Simulation summary

- orthorhombic Rb$_2$Ni$_3$NpS$_6$ (Fmmm, No. 69): r2SCAN meta-GGA energy above hull (E$_{hull}$) 6 meV per atom, crystal binding energy relative to isolated atoms 4.26 eV/atom, D$_{calc}$ 4.55 g cm⁻³, DFT+SOC formation energy -1.128 eV/atom
- triclinic C$_6$H$_{20}$N$_4$Si (P$\bar{1}$, No. 2): r2SCAN+rVV10 energy above hull (E$_{hull}$) 201 meV per atom, crystal binding energy relative to isolated atoms 3.93 eV/atom, D$_{calc}$ 1.13 g cm⁻³
- monoclinic CaGeTe$_2$ (Pm, No. 6): r2SCAN+rVV10 energy above hull (E$_{hull}$) 47 meV per atom, crystal binding energy relative to isolated atoms 3.77 eV/atom, D$_{calc}$ 5.01 g cm⁻³, DFT+SOC formation energy -0.943 eV/atom
- triclinic C$_{30}$H$_{24}$N$_6$ (P$\bar{1}$, No. 2): r2SCAN+rVV10 energy above hull (E$_{hull}$) 307 meV per atom, crystal binding energy relative to isolated atoms 5.14 eV/atom, D$_{calc}$ 1.26 g cm⁻³
- CaYIO6 (P-31c): r2SCAN meta-GGA energy above hull (E$_{hull}$) 41 meV per atom, crystal binding energy relative to isolated atoms 4.79 eV/atom, D$_{calc}$ 4.63 g cm⁻³, DFT+SOC formation energy -2.054 eV/atom
- monoclinic K$_5$PuO$_6$ (C2/m, No. 12): r2SCAN meta-GGA energy above hull (E$_{hull}$) 0.0 meV per atom, crystal binding energy relative to isolated atoms 4.16 eV/atom, D$_{calc}$ 4.16 g cm⁻³, DFT+SOC formation energy -2.167 eV/atom
- cubic InUF$_6$ (Fm$\bar{3}$m, No. 225): r2SCAN+U energy above hull (E$_{hull}$) 182 meV per atom, D$_{calc}$ 3.51 g cm⁻³
- monoclinic K$_3$CeAc$_2$O$_6$ (C2/m, No. 12): r2SCAN+U energy above hull (E$_{hull}$) 4 meV per atom, D$_{calc}$ 5.75 g cm⁻³